{"compound": "ordered Al0.5Ga0.5VO4", "space_group": "C2/m, no. 12", "method": "PBEsol+U", "cell volume per atom [Å3/atom]": 11.3}
{"compound": "ordered Zr0.5Ti0.5As0.5P0.5", "space_group": "P6_3mc, no. 186", "method": "r2SCAN", "cell volume per atom [Å3/atom]": 17.8}
{"compound": "Mg-In-Ga compound Mg3In2Ga4", "space_group": "C2/c, no. 15", "method": "r2SCAN", "cell volume per atom [Å3/atom]": 20.3}
{"compound": "Mg2Ti8N11", "space_group": "P-1", "method": "r2SCAN", "cell volume per atom [Å3/atom]": 9.8}